## hexagonal close-packed Al
BEEF-vdW results
unit-cell volume: 32.81 Å³
number of atoms in the cell: 2
volume per atom: 16.40 Å³

## orthorhombic CuGaSTe in I2₁2₁2₁, no. 24
DFT-LDA results
volume of the unit cell: 353.1 Å³
number of formula units Z: 4
volume per atom: 22.07 Å³

## RbAu in Fm-3m
DFT (r2SCAN) results
conventional cell volume: 336.8 Å³
number of formula units Z: 4

## cubic ErRh₂Zn in Fm3̄m, no. 225
DFT (r2SCAN) results
cell volume: 257.1 Å³
number of atoms in the cell: 16